Simulation summary

Compound & Space group & System & Method & Frequency ω at which the normalized cumulative κ$_{L}$ reaches 50% [cm⁻¹] & Frequency ω at which the normalized cumulative κ$_{L}$ reaches 90% [cm⁻¹] \\
\hline
orthorhombic calcium orthostannate & Pbam, no. 55 & at 300 kelvin & r2SCAN meta-GGA & 84 & 245 \\